{"formula": "tetragonal B2 Co2 La3 N3", "sg": "I4/mmm", "xc": "r2SCAN", "volume of the unit cell (Z = 2) [Å³]": 278.4}
{"formula": "YbCu2", "sg": "Imma", "xc": "r2SCAN", "unit-cell volume [Å³]": 208.2, "number of formula units Z": 4, "volume per atom [Å³]": 17.35}
{"formula": "Fe3Ge", "sg": "Fm-3m", "xc": "r2SCAN+rVV10", "cell volume V [Å³]": 188.3, "number of formula units Z": 4}
{"formula": "orthorhombic dicalcium manganate", "sg": "Pbam", "xc": "HSE06", "unit-cell volume [Å³]": 163.5, "number of atoms in the cell": 14}
{"formula": "cubic Pb3 Sn1 Te4", "sg": "Pm-3m", "xc": "SevenNet-l3i5 (machine-learned potential)", "volume of the conventional unit cell (8 atoms) [Å³]": 278.7, "volume per atom [Å³]": 34.84}
{"formula": "tetragonal As1 Ga1 Pt5", "sg": "P4/mmm", "xc": "r2SCAN", "cell volume [Å³]": 110.2, "number of formula units Z": 1, "volume per atom [Å³]": 15.74}
{"formula": "orthorhombic Mn1 Ni2 P2 Sc1", "sg": "Pmc21", "xc": "PBEsol", "unit cell volume [Å³]": 149.2, "number of atoms in the cell": 12, "volume per atom [Å³]": 12.43}
{"formula": "orthorhombic Ag1 Bi1 Mg2 O4", "sg": "Pmc21", "xc": "PBE", "unit cell volume [Å³]": 224.4, "number of formula units Z": 2}
{"formula": "B2 AuCd", "xc": "BLYP", "unit-cell volume (2 atoms) [Å³]": 39.89}
{"formula": "orthorhombic C1 Ge7", "sg": "Amm2", "xc": "LDA", "volume of the unit cell (16 atoms) [Å³]": 304.4}
{"formula": "rhombohedral Ag1 Ca3 O6 Os1", "sg": "R-3c", "xc": "r2SCAN", "cell volume (hexagonal axes, 66 atoms) [Å³]": 849.4}
{"formula": "orthorhombic Ca7 Mg1 O40 Ti16", "sg": "Fmm2", "xc": "r2SCANh", "volume of the unit cell [Å³]": 3236, "number of atoms in the cell": 256, "volume per atom [Å³]": 12.64}
{"formula": "Ti2PtPdSi2", "sg": "Pmn21", "xc": "MACE-MPA-0 (machine-learned potential)", "unit cell volume [Å³]": 179.3, "number of atoms in the cell": 12}
{"formula": "monoclinic lithium nickel dioxide", "sg": "P2/c", "xc": "r2SCAN+U", "unit cell volume (16 atoms) [Å³]": 133.9}
{"formula": "hexagonal Ba1 Ce1 N2", "sg": "P63/mmc", "xc": "r2SCAN", "volume of the conventional unit cell [Å³]": 147.4, "number of atoms in the cell": 8}
{"formula": "rhombohedral Ni1 Pd1", "sg": "R-3m", "xc": "r2SCAN", "unit cell volume (hexagonal axes) [Å³]": 78.84, "number of formula units Z": 3}